Computed values

Within r²SCAN shifted to the HSE06 gap, half-Heusler LiAlSn (space group F-43m) is found to have a refractive index at long wavelengths of 4.00, an electronic permittivity of 16.0, a refractive index at 589 nm of 5.68, an onset of direct absorption at 1 per μm of 1.70 eV, a calculated onset above band gap of 1.24 eV and an onset of direct absorption at 10 per μm of 1.79 eV.